DFT results

Task: estimate the G₀W₀@r2SCAN, before the exciton result for Ba1 F5 Tl1 [Pnma, #62].
Answer: theoretical Eg (G0W0, no excitonic correction) 5.82 eV